Computed values

r2SCAN with HSE06 band edges gives an Y vacancy (V_Y) in monoclinic ScYO2Se (P21/m) (growth conditions most conducive to defect formation) (remark: further charges may be stable) a formation energy with Fermi level in mid gap of 1.89 eV.
r2SCAN+rVV10 with HSE06 band edges gives N on S's site in GeS (P21/m) (in the growth that favours it most) (remark: The perfect crystal gains by a distortion that a defect or a carrier set off in another calculation, so it is probably unstable at 0 K, and these numbers are for the undistorted form) a formation energy with Fermi level in mid gap of 1.48 eV.
r2SCAN with HSE06 band edges predicts that Li on Sr's site in Sr2SnO4 (Cmce) (in the growth that favours it most) has a formation energy with Fermi level in mid gap of 1.11 eV.
r2SCAN with HSE06 band edges predicts that the Sr self-interstitial (Sr_i) in tetragonal HfSrO3 (I4/mcm) (growth conditions most conducive to defect formation) (remark: The perfect crystal gains by a distortion that a defect or a carrier set off in another calculation, so it is probably unstable at 0 K, and these numbers are for the undistorted form) has a formation energy with Fermi level in mid gap of 3.03 eV.
r2SCAN+rVV10 with HSE06 band edges gives a Te vacancy (V_Te) in tetragonal Sr3Te2S (I4/mmm) (growth conditions most conducive to defect formation) (remark: further charges may be stable) a formation energy with Fermi level in mid gap of -0.42 eV.
r2SCAN with HSE06 band edges predicts that interstitial Cu (Cu_i) in trigonal Hf2CN4 (P-3m1) (growth conditions most conducive to defect formation) has a formation energy with Fermi level in mid gap of 2.76 eV.
r2SCAN with HSE06 band edges gives Mg on Al's site in Cu2GaAlSe4 (I-42m) (in the growth that favours it most) (remark: further charges may be stable) a formation energy with Fermi level in mid gap of 0.07 eV.
r2SCAN with HSE06 band edges predicts that Na vacancy in CsNaTiO3 (Cmcm) (in the growth that favours it most) (remark: further charges may be stable) has a formation energy with Fermi level in mid gap of 0.21 eV.
r2SCAN+rVV10 with HSE06 band edges predicts that Sb on Se's site in GaSe2 (P1) (site 1a at 0.4 0.49 0.43, in the growth that favours it most) has a formation energy with Fermi level in mid gap of 1.16 eV.
r2SCAN with HSE06 band edges gives a Bi vacancy (V_Bi) in triclinic Bi7Ba10Sb3O30 (P-1) (2i site, fractional coordinates 0.4, 0.8, 0.4, growth regime where this defect forms most readily) (remark: further charges may be stable) a formation energy with Fermi level in mid gap of 1.05 eV.
r2SCAN with HSE06 band edges predicts that C on O's site in ilmenite-type CuVO3 (R-3) (in the growth that favours it most) has a formation energy with Fermi level in mid gap of 5.26 eV.
r2SCAN with HSE06 band edges gives a F vacancy (V_F) in rhombohedral La2OSeF2 (R-3m) (6c position, (x, y, z) = (0, 0, 0.35), growth chemical potentials minimizing the defect's E_form) a formation energy with Fermi level in mid gap of -0.41 eV.
r2SCAN with HSE06 band edges predicts that Hf vacancy in Hf2RhIrAs2 (Pm) (site 1a at 0 0 0, in the growth that favours it most) has a formation energy with Fermi level in mid gap of 2.43 eV.
r2SCAN with HSE06 band edges gives a Ge vacancy (V_Ge) in monoclinic HgAg2GeS4 (Pc) (growth conditions most conducive to defect formation) (remark: further charges may be stable) a formation energy with Fermi level in mid gap of 1.78 eV.
r2SCAN+rVV10 with HSE06 band edges gives F on Te's site in RhGeTe3 (R-3) (in the growth that favours it most) (remark: further charges may be stable) a formation energy with Fermi level in mid gap of 2.05 eV.
r2SCAN with HSE06 band edges gives a P atom occupying a N lattice site (P_N) in beta-SrCN2 (R-3m) (growth conditions most conducive to defect formation) a formation energy with Fermi level in mid gap of 1.82 eV.
r2SCAN+rVV10 with HSE06 band edges gives a Ca-on-Ba antisite (Ca_Ba) in trigonal CaBa2Te3 (P-3m1) (growth conditions most conducive to defect formation) a formation energy with Fermi level in mid gap of 0.12 eV.
r2SCAN with HSE06 band edges gives interstitial H (H_i) in rhombohedral GaInZn3O6 (R3m) (growth conditions most conducive to defect formation) a formation energy with Fermi level in mid gap of 0.18 eV.
r2SCAN with HSE06 band edges predicts that a F atom occupying a S lattice site (F_S) in monoclinic AlTlGeS3 (P21/m) (Wyckoff position 2e (0.59, 0.25, 0.91), at the chemical potential limit most favorable to the defect) has a formation energy with Fermi level in mid gap of 1.42 eV.
r2SCAN with HSE06 band edges gives a Dy atom occupying a Bi lattice site (Dy_Bi) in orthorhombic InBi2AgS5 (Cmc21) (4a site, fractional coordinates 0, 0.35, 0.28, growth limit where the defect forms most readily) (remark: further charges may be stable) a formation energy with Fermi level in mid gap of 0.59 eV.
r2SCAN with HSE06 band edges gives a S atom occupying an O lattice site (S_O) in alpha-TeO2 (P41212) (growth conditions most conducive to defect formation) (remark: further charges may be stable) a formation energy with Fermi level in mid gap of 2.20 eV.
r2SCAN+rVV10 with HSE06 band edges gives F on Te's site in Mg2TeSe (I-42d) (in the growth that favours it most) a formation energy with Fermi level in mid gap of 1.34 eV.
r2SCAN with HSE06 band edges gives the O self-interstitial (O_i) in monoclinic Sr2TiO9P2 (Cc) (growth conditions most conducive to defect formation) a formation energy with Fermi level in mid gap of 2.86 eV.
r2SCAN with HSE06 band edges predicts that a Se atom occupying an As lattice site (Se_As) in orthorhombic Al2Ga2As2O9 (Pbam) (growth conditions most conducive to defect formation) has a formation energy with Fermi level in mid gap of 1.85 eV.